* C₈H₁₅ClFNO₄ in P-1: r²SCAN+rVV10 electron mass (along b) 5.7 m_e
* SrMgAu2Ga in I-4m2: r²SCAN electrons per atom (filled shells, Au 5d) 9.7, band centre from the Fermi level (filled shells, Au 5d) -5.04 eV, electrons per atom (filled shells, Ga 4s) 1.6, band centre from the Fermi level (filled shells, Ga 4s) -6.20 eV, electrons per atom (filled shells, Ga 4p) 2.8, band centre from the Fermi level (filled shells, Ga 4p) -2.94 eV